With r2SCAN, we obtain for Lu3Cu3Ga8 (Immm) an optical dielectric constant (real part, 633 nm) of 2.9 and an ε″(633 nm) of 33. With r2SCAN, we obtain for cubic Fe$_{4}$TiY (F$\bar{4}$3m) an optical dielectric constant (real part, 633 nm) of -9.3 and an ε″(633 nm) of 29. Calculations on tetragonal CuRhZr$_{4}$ (I422) with r2SCAN yield an optical dielectric constant (real part, 633 nm) of -6.7 and an ε″(633 nm) of 23. Calculations on monoclinic Bi$_{2}$InFr (C2/c) with r2SCAN+rVV10 yield an optical dielectric constant (real part, 633 nm) of 14 and an ε″(633 nm) of 12.